First-principles data

Q: What does r2SCAN+SOC give for ZrRuSi (Ima2) (remark: doubtful: it includes the strain energy of another functional's geometry)?
A: The energy difference ΔE with respect to the P-62m phase is -5.36 meV atom⁻¹.